Computed values

Task: estimate the hybrid DFT (HSE06) result for SrLuCuS3 (Cmcm).
Answer: computed band gap 2.26 eV

Task: estimate the hybrid DFT (HSE06) result for Ba$_3$In$_2$O$_5$F$_2$ (I4/mmm, #139).
Answer: computed band gap 3.21 eV

Q: What does hybrid DFT (HSE06) give for Ba$_6$Nb$_5$S$_{17}$ (P1, #1)?
A: The computed band gap is 0.53 eV.

Q: What does hybrid DFT (HSE06) give for Tl$_2$(OH)Cl (P2$_1$/m, #11)?
A: The computed band gap is 2.72 eV.